DFT results

Task: estimate the r²SCAN result for CsGa₂H₈Li (R3̄).
Answer: hydrogen 1s occupation number per atom 1.2 and barycentre of the filled part of the H 1s band referenced to the valence band edge Ev -1.41 eV